Simulation summary

At the r2SCAN level, RbKNa$_4$As$_2$ (rubidium potassium sodium arsenide) [R-3m, no. 166] shows a unit cell volume (hexagonal axes) of 611.3 Å³ and a number of formula units Z of 3.
According to r2SCAN+rVV10, Mg$_2$Sc$_2$Se$_5$ (magnesium scandium selenide) [P-3m1, no. 164] has a cell volume of 231.4 Å³ and a number of formula units Z of 1.
At the r2SCAN level, Pt5Se4 [P21/c] shows a volume of the conventional unit cell (Z = 2) of 338.0 Å³.
According to r2SCAN, PtCdSn intermetallic [Pnma, no. 62] has a cell volume V of 244.2 Å³ and a number of atoms in the cell of 12.
At the HSE06 level, CNSi$_2$Zr$_4$ [P-3m1, no. 164] shows a volume of the conventional unit cell (8 atoms) of 124.9 Å³ and a volume per atom of 15.61 Å³.
According to PBE, Ge9Si7 [P3m1] has a unit cell volume of 354.3 Å³, a number of formula units Z of 1 and a volume per atom of 22.14 Å³.
According to r2SCAN, Ga$_2$SnTe (gallium tin telluride) [I-42d, no. 122] has a unit cell volume of 480.3 Å³, a number of atoms in the cell of 16 and a volume per atom of 30.02 Å³.
According to r2SCAN+rVV10, AcAlN2 [I-42d] has a volume of the conventional unit cell (Z = 4) of 237.9 Å³.
According to r2SCAN, K$_2$Ca$_2$BiAs (potassium calcium bismuth arsenide) [P4mm, no. 99] has a volume of the conventional unit cell of 222.0 Å³, a number of formula units Z of 1 and a volume per atom of 37.00 Å³.
At the r2SCAN level, TiCoNi2Al4 [P4/mmm] shows a unit cell volume (8 atoms) of 101.7 Å³ and a volume per atom of 12.72 Å³.
At the r2SCAN level, FK$_2$O$_3$RbSe [Cm, no. 8] shows a unit cell volume (16 atoms) of 313.9 Å³.
At the r2SCAN+rVV10 level, Cl$_2$NbSe$_2$ [P-1, no. 2] shows a unit cell volume of 237.8 Å³, a number of formula units Z of 2 and a volume per atom of 23.78 Å³.
According to r2SCAN, BaSc$_2$Te$_4$ (barium scandium telluride) [Cccm, no. 66] has a unit-cell volume of 1111 Å³, a number of formula units Z of 4 and a volume per atom of 39.67 Å³.
At the LDA level, La4B6O15 [C2/c] shows a unit cell volume of 1029 Å³ and a number of atoms in the cell of 100.
According to r2SCAN, NaDyPb$_2$ intermetallic [P4/mmm, no. 123] has a cell volume V (4 atoms) of 108.0 Å³.
According to r2SCAN+rVV10, PdPtAg$_2$ intermetallic [R-3m, no. 166] has a volume of the conventional unit cell (hexagonal axes, Z = 3) of 188.5 Å³ and a volume per atom of 15.71 Å³.